Calculated properties

compound & symmetry & functional & result \\
\hline
orthorhombic GaAlF6 & Imma & r2SCAN & unit cell volume 476.8 Å³; number of formula units Z 4 \\
Mo6Ni7 & R-3m & EAM (force field) & unit cell volume (hexagonal axes) 523.0 Å³; number of formula units Z 3 \\
rhombohedral Li3Mg4In & R-3m & r2SCAN & unit cell volume (hexagonal axes, 24 atoms) 486.5 Å³ \\
tetragonal CuCdHgAlSe4 & I-4 & B3PW91 & unit cell volume 407.3 Å³; number of atoms in the cell 16 \\
chalcopyrite CuGaSe2 & - & PBEsol & unit cell volume (16 atoms) 347.4 Å³; volume per atom 21.71 Å³ \\
monoclinic MgCd2Te3 & Cc & PBEsol & unit cell volume 813.2 Å³; number of formula units Z 4 \\
rhombohedral SrSnO3 & R-3 & rigid-ion Morse (force field) & unit cell volume (hexagonal axes, Z = 6) 445.4 Å³ \\
tetragonal Zr2Zn & I4/mmm & r2SCAN & unit cell volume (Z = 2) 122.4 Å³ \\
rhombohedral AuVO3 & R-3 & MACE-MPA-0 (machine-learned potential) & unit cell volume (hexagonal axes, 30 atoms) 377.5 Å³ \\
monoclinic LiMnCrO4 & P2/m & r2SCAN+U & unit cell volume 69.58 Å³; number of atoms in the cell 7; volume per atom 9.940 Å³ \\
HgS & P63mc & Stillinger-Weber (force field) & unit cell volume (Z = 10) 502.5 Å³ \\
rhombohedral GdKO2 & R-3m & SevenNet-0 (machine-learned potential) & unit cell volume (hexagonal axes) 235.9 Å³; number of formula units Z 3 \\
monoclinic Au8InSn2 & C2/m & LDA & unit cell volume (22 atoms) 401.1 Å³; volume per atom 18.23 Å³ \\
rhombohedral SrSn2As2 & R-3m & PBE & unit cell volume (hexagonal axes) 431.2 Å³; number of atoms in the cell 15 \\
hexagonal Nb4AuC2S & P-6m2 & r2SCAN & unit cell volume 115.0 Å³; number of atoms in the cell 8 \\
InB3AsBi3 & Amm2 & HSE06 & unit cell volume 359.2 Å³; number of atoms in the cell 16 \\
monoclinic Li5Fe3O8 & C2 & r2SCAN+U & unit cell volume (Z = 2) 275.5 Å³ \\
tetragonal Y4Te7 & P-42m & r2SCAN+rVV10 & unit cell volume 330.0 Å³; number of atoms in the cell 11; volume per atom 30.00 Å³ \\
monoclinic ordered Ta0.5Nb0.5P & C2 & PBEsol & unit cell volume (32 atoms) 495.5 Å³; volume per atom 15.49 Å³ \\
SiWO5 & I4mm & PBE & unit cell volume (14 atoms) 211.0 Å³ \\
K2Cd2W2Te4Br3Cl3 & P-3 & r2SCAN+rVV10 & unit cell volume (64 atoms) 1823 Å³ \\
Zr5NiSn3 & P63/mcm & r2SCAN & unit cell volume 378.5 Å³; number of atoms in the cell 18 \\
tetragonal CuTlSe2 & I-42d & PBEsol & unit cell volume 402.0 Å³; number of formula units Z 4 \\
trigonal Pb2NiF6 & P-3 & rVV10 & unit cell volume 124.8 Å³; number of atoms in the cell 9 \\